Crystal & Space group & Method & Result \\
\hline
HgCd3S2Se2 & R3m & DFT-HSE06 & unit-cell volume (hexagonal axes) 523.0 Å³; number of formula units Z 3 \\
CaMgIn2 & Fm-3m & vdW-DF-cx & volume of the conventional unit cell (16 atoms) 406.2 Å³; volume per atom 25.39 Å³ \\
MgB4 & Pnma & MS-PBEl & unit cell volume (Z = 4) 179.8 Å³; volume per atom 8.992 Å³ \\
TiRuAl2 & P-6m2, no. 187 & PET-OMAD-S (machine-learned potential) & volume of the conventional unit cell (Z = 1) 59.44 Å³ \\
HfWO5 & Pmn21 & MACE-MPA-0 (machine-learned potential) & volume of the conventional unit cell (14 atoms) 206.3 Å³ \\
Y2CoNiB2N2 & P-4m2, no. 115 & DFT-PBEsol & conventional cell volume 88.30 Å³; number of formula units Z 1; volume per atom 11.04 Å³ \\
TaTiNbW4Cr & Cm & r2SCAN+rVV10 & unit-cell volume 251.6 Å³; number of formula units Z 2 \\
Hf2TiC3 & Cmmm, no. 65 & DFT-r2SCAN & cell volume V 282.8 Å³; number of atoms in the cell 24 \\
BaNCOCl & P21/m, no. 11 & DFT-PBE & cell volume V 199.8 Å³; number of formula units Z 2 \\
beta-Ti & - & DFT-r2SCAN & unit cell volume (2 atoms) 34.48 Å³; volume per atom 17.24 Å³ \\
Mg3CuN & Pm-3m, no. 221 & DFT-HSE06 & unit-cell volume (5 atoms) 75.35 Å³ \\
Ag6N2O6SeS & R3, no. 146 & DFT-PBEsol & volume of the conventional unit cell (hexagonal axes) 690.5 Å³; number of formula units Z 3 \\